Simulation summary

crystal & space group & functional & total magnetic moment [μB per formula unit] \\
\hline
CmOI & No. 129 & r2SCAN+rVV10 & 0.00 \\